{"formula": "ordered Sn0.125Si0.875", "sg": "Pmm2", "xc": "hybrid DFT (HSE06)", "volume [Å³ per atom]": 22}
{"formula": "LaN7W2Y2", "sg": "Cmc21", "xc": "DFT (r2SCAN)", "bulk modulus [GPa]": 140}
{"formula": "BiCu2F4S2Sb", "sg": "Amm2", "xc": "DFT (r2SCAN)", "lattice constant a [Å]": 7.184, "lattice constant b [Å]": 3.855, "lattice constant c [Å]": 12.45, "density [g/cm³]": 5.759, "mean distance to the nearest neighbour [Å]": 2.216}
{"formula": "brownmillerite dicalcium ferrite", "xc": "r²SCAN+U", "bulk modulus [GPa]": 138}
{"formula": "Co2ClF3", "sg": "P-1", "xc": "r²SCAN+U+rVV10", "theoretical least direct gap [eV]": 2.83}
{"formula": "CeGeZn", "sg": "P63/mmc", "xc": "DFT (r2SCAN)", "field gradient Vzz (Zn) [×10²¹ V/m²]": 2.46, "field gradient's asymmetry (Zn)": 0.00, "quadrupole coupling size (Zn) [MHz]": 7.25, "highest NQR line (Zn) [MHz]": 2.18, "field gradient Vzz (Ge) [×10²¹ V/m²]": -4.40, "field gradient's asymmetry (Ge)": 0.00}
{"formula": "CdCl6InLi", "sg": "P-31c", "xc": "DFT (r2SCAN)", "energy of formation [eV per atom]": -1.5}
{"formula": "CsLiMgO2", "sg": "C2/m", "xc": "DFT (PBEsol)", "hole mass (harmonic mean over directions) [m_e]": 2.879}
{"formula": "Ca2Li3S6U", "sg": "C2/m", "xc": "DFT (r2SCAN)", "volume [Å³ per atom]": 21}
{"formula": "Co2FeSi", "sg": "P4/mmm", "xc": "r²SCAN + spin-orbit coupling", "orbital moments (spins along c, Si) [μB]": -0.002, "orbital moments (spins along a, Si) [μB]": -0.002}
{"formula": "CrGeRbSe3", "sg": "P21/m", "xc": "r²SCAN+rVV10", "electrons per atom (filled shells, Rb 4p)": 6.0, "band centre from the valence band top (filled shells, Rb 4p) [eV]": -11.90, "electrons per atom (filled shells, Cr 3d)": 4.7, "band centre from the valence band top (filled shells, Cr 3d) [eV]": -2.50, "electrons per atom (filled shells, Ge 4s)": 1.6, "band centre from the valence band top (filled shells, Ge 4s) [eV]": -7.91}
{"formula": "β-silver vanadium trioxide", "sg": "Cm", "case": "self-localized electron", "xc": "DFT (r2SCAN)", "trapping energy [eV]": 0.12, "level below conduction band [eV]": 0.42, "distortion energy [eV]": 0.30}
{"formula": "Sb4Te3", "sg": "R-3m", "xc": "hybrid DFT (HSE06)", "energy of formation [eV per atom]": -0.1}
{"formula": "C15H16N4O2", "sg": "Cc", "xc": "r²SCAN+rVV10", "theoretical band gap [eV]": 3.5}
{"formula": "K2O6P2Sr", "sg": "C2/m", "xc": "DFT (r2SCAN)", "rms displacement at 298 K (K, a) [Å]": 0.117, "rms displacement at 298 K (K, b) [Å]": 0.131, "rms displacement at 298 K (K, c) [Å]": 0.140, "rms displacement at 298 K (Sr, a) [Å]": 0.085, "rms displacement at 298 K (Sr, b) [Å]": 0.084, "rms displacement at 298 K (Sr, c) [Å]": 0.081}
{"formula": "orthorhombic silver aluminium oxide", "case": "Va(O), 4a site (0.03, 0.57, 0.31), in equilibrium with the host's decomposition products", "xc": "r²SCAN with HSE06 band edges", "remark": "further charges may be stable", "formation energy with Fermi level at valence band top (charge 0) [eV]": 4.25}
{"formula": "At2Fr2ORb2", "sg": "I4/mmm", "xc": "r²SCAN+rVV10", "mean Bader basin volume (Fr) [Å³]": 46.6, "mean Bader basin volume (Rb) [Å³]": 28.2, "mean Bader basin volume (O) [Å³]": 21.0, "mean Bader basin volume (At) [Å³]": 64.6}
{"formula": "AgGe3Ir4La2", "sg": "P-4m2", "xc": "DFT (r2SCAN)", "states at Fermi level with spin-orbit coupling [per eV per atom]": 0.49}
{"formula": "As2Mg2Sr", "sg": "P-3m1", "xc": "HSE06 + spin-orbit coupling", "undoped conductivity over relaxation time (900 K) [×10¹⁸ per Ω m s]": 0.00012}
{"formula": "KTaP2O6(P2O7)", "sg": "P212121", "case": "O vacancy, site 4a at 0.1 0.4 0.92, in the growth that favours it most", "xc": "r²SCAN with HSE06 band edges", "remark": "further charges may be stable", "formation energy with Fermi level in mid gap [eV]": 0.61}
{"formula": "BaSSeSr", "sg": "R3m", "xc": "hybrid DFT (HSE06)", "theoretical band gap [eV]": 3.0}
{"formula": "Ti5VCo6", "sg": "Immm", "xc": "DFT (r2SCAN)", "mean Bader charge (Ti) [e]": 1.33, "mean Bader charge (V) [e]": 0.78, "mean Bader charge (Co) [e]": -1.24}
{"formula": "Ge3As2Se3", "sg": "P2", "xc": "r²SCAN+rVV10", "density [g/cm³]": 4.74, "energy above competing phases [meV/atom]": 46, "cohesive energy [eV/atom]": 3.47}
{"formula": "AgF12Na6", "sg": "R-3", "xc": "DFT (r2SCAN)", "electrons per atom (filled shells, Ag 4d)": 8.9, "band centre from the Fermi level (filled shells, Ag 4d) [eV]": -3.64, "electrons per atom (filled shells, F 2p)": 5.6, "band centre from the Fermi level (filled shells, F 2p) [eV]": -2.70}